Computed values

Compound & Space group & Functional & Gain of a non-collinear order over the lowest collinear one [meV per magnetic atom] & Gain of a non-collinear order with the crystal held [meV per magnetic atom] & Gain of a non-coplanar order over the lowest flat or collinear one [meV per magnetic atom] & Gain of the lowest order found, collinear or not, over the try's own [meV per magnetic atom] & Angle between the nearest spins that lie on no one line [°] & Net moment per magnetic atom with spins free to turn [μB] \\
\hline
triclinic Co3FeF12 & P-1, no. 2 & r2SCAN+U & 7.3 & 6.6 & 0.0 & 7.3 & 114 & 0.06 \\